When Sn₂RhLa₆ [#189] is calculated with DFT-r2SCAN, the electrons per atom (filled shells, Sn 5s) is 1.3, the band centre from the Fermi level (filled shells, Sn 5s) is -6.95 eV, the electrons per atom (filled shells, Sn 5p) is 2.9 and the band centre from the Fermi level (filled shells, Sn 5p) is -1.60 eV.